| Compound | Space group | Theory | Result |
|---|---|---|---|
| LaIn(AsO₄)₂ | I-4, #82 | r²SCAN | density-of-states mass of conduction electrons 0.34 m0; effective DOS N_c (T = 300 K) 5.1e+18 cm^-3; energy of the next conduction band above the lowest one 3.31 eV; effective hole mass 3.7 m0; valence-band density-of-states effective mass 5.5 m0; effective density of states for holes at T = 300 K 3.2e+20 cm^-3 |
| K₃GdI₆ | C2, #5 | PBEsol, at the ground state's structure | estimated E_C − E_5d(Ce³⁺) 1.09 eV |
| TiFeNiSn | F-43m, #216 | r²SCAN | Sn 5s electron count per atom (filled states) 1.4; centre of gravity of the occupied Sn 5s states with respect to the Fermi energy -8.93 eV; Sn 5p electron count per atom (filled states) 3.3; centre of gravity of the occupied Sn 5p states with respect to the Fermi energy -4.09 eV |
| tetrafluoromethane | C2/c, #15 | r²SCAN+rVV10 shifted to the HSE06 gap | long-wavelength index of refraction 1.34; ε_inf 1.79; real part of the complex refractive index at 589 nm 1.34; Δn (long-wavelength limit) 0.001; Δn(589 nm) 0.001; Abbe number V_d 170 |